Task: estimate the HSE06 with spin–orbit coupling result for holes in BaSe3 (P-421m).
Answer: S (900 K, doping 1e+18 cm⁻³) 815 uV/K, S (900 K, doping 1e+19 cm⁻³) 617 uV/K, S (900 K, doping 1e+20 cm⁻³) 419 uV/K and S (900 K, doping 1e+21 cm⁻³) 224 uV/K

Q: What does r2SCAN with spin–orbit coupling give for electrons as charge carriers in hexagonal La3CuSiS7 (P6_3)?
A: The S (900 K, doping 1e+18 cm⁻³) is -648 uV/K, the S (900 K, doping 1e+19 cm⁻³) is -450 uV/K, the S (900 K, doping 1e+20 cm⁻³) is -251 uV/K and the S (900 K, doping 1e+21 cm⁻³) is -51 uV/K.

Task: estimate the r2SCAN with spin–orbit coupling result for electrons as charge carriers in thallium indium disulfide-III (P6_3/mmc) (remark: The undoped crystal's own electrons and holes change the coefficient by 10 μV/K or more up to 10¹⁸ per cm³ at 600 K and up to 10¹⁹ at 900 K, and the second set's often at heavier doping and lower temperature too. Those values hang on the gap, and on giving electrons and holes the same relaxation time. r2SCAN usually makes a gap too narrow. HSE06 gives these bands a gap of 0.82 eV).
Answer: S (900 K, doping 1e+18 cm⁻³) -121 uV/K, S (900 K, doping 1e+19 cm⁻³) -310 uV/K and S (900 K, doping 1e+20 cm⁻³) -175 uV/K